Computed values

At the r2SCAN+U+rVV10 level, Cs4Mn3SnBr12 [Im-3m] shows a modulus of the Mn atomic spin moment with SO coupling of 4.50 μ_B.